DFT results

Formula & Space group & Functional & Remark & Result \\
\hline
LaIr3AuB & P6/mmm, no. 191 & DFT (r2SCAN) & - & field gradient's asymmetry (B) 0.00 \\
Gd2CF2 & P-3m1, no. 164 & DFT (r2SCAN) & - & mean on site force constant (Gd) 172 N/m; mean on site force constant (C) 128 N/m; mean on site force constant (F) 87 N/m \\
strontium ferrate(IV) & C2/m, no. 12 & r2SCAN+U & - & distance to the next valence band of its spin 0.21 eV \\
Hf9Ni11 & I4/m, no. 87 & DFT (r2SCAN) & elastically unstable & density 12.2 g/cm³ \\